{"compound": "θ-alumina", "system": "complex formed by a silicon-for-aluminum substitution and a vacant aluminum site", "method": "r²SCAN", "remark": "the host may rearrange around Si_Al–v_Al(+1)", "binding energy (positive if they attract) (Si_Al(+1) + v_Al(0) → Si_Al–v_Al(+1)) [eV]": -0.16}
{"compound": "A-lanthanum oxide", "system": "complex formed by a zirconium-for-lanthanum substitution and a vacant lanthanum site", "method": "PBE0", "binding energy (positive if they attract) (Zr_La(+1) + v_La(-3) → Zr_La–v_La(-2)) [eV]": 0.69}